Calculated properties

| formula | space group | functional | remark | mean electron effective mass [m_e] |
|---|---|---|---|---|
| YScAl2N4 | No. 99 | r2SCAN | doubtful | 0.28 |